DFT results

## PrCo2B2 in I4/mmm, tetragonal
r2SCAN results
ρ<sub>a</sub>(300 K): 21 μΩ-cm
resistivity ρ<sub>c</sub> at T = 300 K: 15 μΩ-cm

## orthorhombic Ca<sub>3</sub>Mg<sub>4</sub>In<sub>4</sub> in Immm
r2SCAN results
ρ<sub>a</sub>(300 K): 26 μΩ-cm
electrical resistivity along the b axis at 300 K: 37 μΩ-cm
resistivity ρ<sub>c</sub> at T = 300 K: 41 μΩ-cm

## LaPtAgAl2 in P4/nmm
PBEsol + spin-orbit coupling results
ρ<sub>a</sub>(300 K): 30 μΩ-cm
resistivity ρ<sub>c</sub> at T = 300 K: 120 μΩ-cm

## tetragonal Y<sub>2</sub>Ni<sub>3</sub>PdGe<sub>4</sub> in P-4m2
r2SCAN results
ρ<sub>a</sub>(300 K): 20 μΩ-cm
resistivity ρ<sub>c</sub> at T = 300 K: 30 μΩ-cm

## rhombohedral InSb<sub>2</sub>Te<sub>4</sub> in R-3m
PBEsol + spin-orbit coupling results
ρ<sub>a</sub>(300 K): 80 μΩ-cm
resistivity ρ<sub>c</sub> at T = 300 K: 60 μΩ-cm

## tetragonal Ta<sub>4</sub>WMo in P4/mmm
PBEsol + spin-orbit coupling results
ρ<sub>a</sub>(300 K): 9.7 μΩ-cm
resistivity ρ<sub>c</sub> at T = 300 K: 19 μΩ-cm

## tetragonal Nb<sub>3</sub>Ru<sub>5</sub>B<sub>2</sub> in P4/mbm
r2SCAN results
ρ<sub>a</sub>(300 K): 140 μΩ-cm
resistivity ρ<sub>c</sub> at T = 300 K: 64 μΩ-cm

## orthorhombic ZrRhSi in Pnma
r2SCAN results
ρ<sub>a</sub>(300 K): 100 μΩ-cm
electrical resistivity along the b axis at 300 K: 70 μΩ-cm
resistivity ρ<sub>c</sub> at T = 300 K: 62 μΩ-cm